{"formula": "Sr2RuSbO6", "sg": "P21/c", "xc": "r²SCAN", "energy above the convex hull [meV atom⁻¹]": 73, "E_coh per atom [eV atom⁻¹]": 5.09, "ρ [g/cm³]": 6.46, "formation energy per atom including spin-orbit coupling [eV atom⁻¹]": -2.135}
{"formula": "Li2Ni3SbO8", "sg": "R-3, No. 148", "xc": "r²SCAN+U", "energy above the convex hull [meV atom⁻¹]": 7, "ρ [g/cm³]": 5.12, "formation energy per atom including spin-orbit coupling [eV atom⁻¹]": -1.481}
{"formula": "glaserite-type Tl2MoO4", "sg": "P-3m1, No. 164", "xc": "r²SCAN", "energy above the convex hull [meV atom⁻¹]": 9, "E_coh per atom [eV atom⁻¹]": 4.69, "ρ [g/cm³]": 6.83, "formation energy per atom including spin-orbit coupling [eV atom⁻¹]": -1.614}
{"formula": "Ni2FeTi3(PO4)6", "sg": "R3", "xc": "r²SCAN+U", "energy above the convex hull [meV atom⁻¹]": 29, "ρ [g/cm³]": 3.41}
{"formula": "ZnSnP4O12", "sg": "C2/c", "xc": "r²SCAN", "energy above the convex hull [meV atom⁻¹]": 82, "E_coh per atom [eV atom⁻¹]": 5.01, "ρ [g/cm³]": 3.38, "formation energy per atom including spin-orbit coupling [eV atom⁻¹]": -2.094}
{"formula": "Na2AgIrF8", "sg": "P2/m, No. 10", "xc": "r²SCAN", "energy above the convex hull [meV atom⁻¹]": 15, "E_coh per atom [eV atom⁻¹]": 3.68, "ρ [g/cm³]": 4.84, "formation energy per atom including spin-orbit coupling [eV atom⁻¹]": -2.103}
{"formula": "Ni(SO4)2", "sg": "C2/m", "xc": "r²SCAN+U+rVV10", "energy above the convex hull [meV atom⁻¹]": 189, "ρ [g/cm³]": 3.10}
{"formula": "NaP4N7", "sg": "Pmn21, No. 31", "xc": "r²SCAN", "energy above the convex hull [meV atom⁻¹]": 9, "E_coh per atom [eV atom⁻¹]": 4.61, "ρ [g/cm³]": 2.95}
{"formula": "CdAu2Br8", "sg": "C2/c, No. 15", "xc": "r²SCAN+rVV10", "energy above the convex hull [meV atom⁻¹]": 0.0, "E_coh per atom [eV atom⁻¹]": 2.30, "ρ [g/cm³]": 5.66, "formation energy per atom including spin-orbit coupling [eV atom⁻¹]": -0.411}
{"formula": "C10H12ClF6N4OPPtS", "sg": "P-1, No. 2", "xc": "r²SCAN+rVV10", "energy above the convex hull [meV atom⁻¹]": 243, "E_coh per atom [eV atom⁻¹]": 4.63, "ρ [g/cm³]": 2.52, "formation energy per atom including spin-orbit coupling [eV atom⁻¹]": -0.669}
{"formula": "K2CeYSe4", "sg": "P2/m, No. 10", "xc": "r²SCAN+rVV10", "energy above the convex hull [meV atom⁻¹]": 6, "E_coh per atom [eV atom⁻¹]": 4.71, "ρ [g/cm³]": 4.33}
{"formula": "beta-Ge3N4", "sg": "P63/m", "xc": "r²SCAN", "energy above the convex hull [meV atom⁻¹]": 0.0, "E_coh per atom [eV atom⁻¹]": 4.56, "ρ [g/cm³]": 5.27, "experiment": "Ge3N4 (hexagonal): density 5.25 g/cm³ (powder, 298 K)"}
{"formula": "type-d KCuF3", "xc": "r²SCAN", "energy above the convex hull [meV atom⁻¹]": 0.0, "E_coh per atom [eV atom⁻¹]": 3.87, "ρ [g/cm³]": 4.00}
{"formula": "Tl2Pb3US6", "sg": "C2/m, No. 12", "xc": "r²SCAN+rVV10", "energy above the convex hull [meV atom⁻¹]": 23, "E_coh per atom [eV atom⁻¹]": 4.10, "ρ [g/cm³]": 7.46, "formation energy per atom including spin-orbit coupling [eV atom⁻¹]": -0.806}
{"formula": "SiO2", "sg": "Cm, No. 8", "xc": "r²SCAN", "energy above the convex hull [meV atom⁻¹]": 21, "E_coh per atom [eV atom⁻¹]": 6.45, "ρ [g/cm³]": 1.77, "experiment": "SiO2 (α): cohesive energy 1851 kJ/mol, or 6.395 eV per atom (0 K, from formation enthalpies); SiO2 (γ-tridymite (orthorhombic)): density 2.26 g/cm³ (293 K)"}
{"formula": "EuBeH4", "sg": "Pnma, No. 62", "xc": "r²SCAN", "energy above the convex hull [meV atom⁻¹]": 0.0, "E_coh per atom [eV atom⁻¹]": 3.07, "ρ [g/cm³]": 4.68}